| Crystal | Symmetry | Case | Theory | Result |
|---|---|---|---|---|
| La2Mg2Co | P4/mmm, tetragonal | - | DFT-r2SCAN | bulk modulus B 43 GPa |
| PdCr2Te6 | P-31m | - | r2SCAN+rVV10 | elastic constant C11 72.5 GPa; elastic constant C12 37.1 GPa; elastic constant C13 30.2 GPa; elastic constant C33 37.1 GPa; elastic constant C44 12.0 GPa; elastic constant C15 6.9 GPa |
| BaZrSnO5 | Cm | - | DFT-r2SCAN | theoretical density 6.07 g cm⁻³; ΔE vs. competing phases 87 meV atom⁻¹; cohesive energy 6.02 eV per atom |
| BaPd(PO4)2 | C2/m, monoclinic | nitrogen-for-oxygen substitution (NO), chemical potentials from equilibrium with the compound's decomposition products, position 8j, (x, y, z) = (0.01, 0.26, 0.31) | r2SCAN with HSE06 band edges | formation energy for EF in the middle of the band gap 5.01 eV |